DFT results

crystal, space group, system, theory, remark, result, expt.
ZnMgSe₂, R3m, -, r2SCAN+rVV10, -, 50 K vibrational entropy 18.0 J/(mol K); 100 K vibrational entropy 49.6 J/(mol K); 200 K vibrational entropy 101.2 J/(mol K); 298 K vibrational entropy 137.2 J/(mol K); 600 K vibrational entropy 204.0 J/(mol K); 1000 K vibrational entropy 254.4 J/(mol K), -
HgSe, P42/mnm, -, r2SCAN+rVV10, -, E_hull 71 meV/atom; atomization energy per atom 1.91 eV/atom; N(EF) 0.006 per eV per atom; bare electronic specific heat coefficient γ 0.026 mJ/(mol K²); crystallographic density Dx 7.60 g/cm³; formation energy E_f calculated with spin–orbit coupling (SOC) -0.195 eV/atom, "HgSe (F-43m): cohesive energy 80 kcal/mol, formation enthalpy -10.4 kcal/mol (298 K); HgSe (tiemannite, F-43m): density 8.26 g/cm³ (given as specific gravity of mineral)"
LaCd₂Ca, Fm-3m, -, r2SCAN, -, lowest Γ-point phonon frequency excluding acoustic modes (imaginary reported as negative) 71.52 cm-1; coefficient of linear expansion at 300 K averaged over the three principal axes 14.62 ppm/°C; Grüneisen constant γ at 300 K 1.335; isobaric heat capacity at 300 K 101.28 J/(mol K); entropy (298.15 K) 189.36 J/(mol K), -
PbSn₃ZnNi₂, Cm, -, PBEsol+DMFT, -, Sommerfeld coefficient γ 6.916 mJ/(mol K²), -
"amorphous germanium-antimony-tellurium (10 at.% Ge, 8 at.% Sb and 82 at.% Te)", -, -, r2SCAN+rVV10, a learned potential made the glass, vibrational contribution to the entropy at 300 K 6.09 k_B per atom; zero-point energy (ZPE) 17.3 meV/atom, -
MgNi4O8, R-3m, element: O, "harmonic phonons (r2SCAN+U, with PBEsol+U's Born charges)", -, "r2SCAN+U top-to-bottom frequency ratio of the first phonon gap (1 if gapless) 1; vibrational zero-point energy at the r2SCAN+U level 82.2 meV/atom; S_vib (298 K, r2SCAN+U) 172 J/(mol K); harmonic lattice specific heat at T = 298 K at the r²SCAN+U level 221 J/(mol K); r2SCAN+U oxygen phonon band center 508 cm-1; average O force constant from r2SCAN with a Hubbard U correction 258 N/m", -
Pt₁₂ZrHf₃, P4/mmm, -, r2SCAN, -, E_hull 7 meV/atom; atomization energy per atom 6.94 eV/atom; N(EF) 0.05 per eV per atom; bare electronic specific heat coefficient γ 1.9 mJ/(mol K²); crystallographic density Dx 19.1 g/cm³; formation energy E_f calculated with spin–orbit coupling (SOC) -1.109 eV/atom, -
PtGa2Al6, Immm, -, r2SCAN, -, E_hull 24 meV/atom; atomization energy per atom 4.00 eV/atom; N(EF) 0.22 per eV per atom; bare electronic specific heat coefficient γ 4.77 mJ/(mol K²); crystallographic density Dx 5.13 g/cm³; formation energy E_f calculated with spin–orbit coupling (SOC) -0.343 eV/atom, -
In₄Sc₆Y₂Ba₂O₃, I4/mmm, -, "r2SCAN+rVV10, harmonic, at constant volume", -, "constant-volume heat capacity at 298 K (r2SCAN, harmonic approximation) 393 J/(mol K)", -
Pd₂AsTe, P-6m2, element: Te, "r2SCAN, harmonic", -, band-edge frequency ratio f_upper/f_lower of the first phononic bandgap calculated with r2SCAN (1 if no gap exists) 1.06; vibrational zero-point energy at the r²SCAN level 20.5 meV/atom; r2SCAN vibrational entropy at 298 K 175.2 J/(mol K); centroid of the Te-projected phonon DOS calculated with r2SCAN 107 cm-1; average force constant of the Te atoms from the r2SCAN meta-GGA 102 N/m, -
MoW3, Immm, -, PBEsol+DMFT, -, Sommerfeld coefficient γ 4.580 mJ/(mol K²), -
Ru₂CaBaO₆, P3m1, -, PBEsol+DMFT, -, Sommerfeld coefficient γ 43.45 mJ/(mol K²), -
NiAs-type cobalt monoantimonide(11-20) (CoSb), -, film 5.7 angstroms in thickness, PBEsol+DMFT, -, Sommerfeld coefficient γ 19.342 mJ/(mol K²), -
DyOs2, P63/mmc, -, r2SCAN, 4f levels left out, E_hull 0.0 meV/atom; N(EF) 1.00 per eV per atom; bare electronic specific heat coefficient γ 7.05 mJ/(mol K²); crystallographic density Dx 16.91 g/cm³; formation energy E_f calculated with spin–orbit coupling (SOC) -0.412 eV/atom, -
ZrY₂LaN₄, P2/m, -, r2SCAN, -, E_hull 89 meV/atom; atomization energy per atom 6.40 eV/atom; N(EF) 0.16 per eV per atom; bare electronic specific heat coefficient γ 3.04 mJ/(mol K²); crystallographic density Dx 6.51 g/cm³, -
ReB2-type tungsten diboride (WB2), -, -, r2SCAN, -, E_hull 0.0 meV/atom; atomization energy per atom 7.15 eV/atom; N(EF) 0.11 per eV per atom; bare electronic specific heat coefficient γ 0.75 mJ/(mol K²); crystallographic density Dx 11.93 g/cm³; formation energy E_f calculated with spin–orbit coupling (SOC) -0.356 eV/atom, WB2 (hexagonal): density 12.75 g/cm³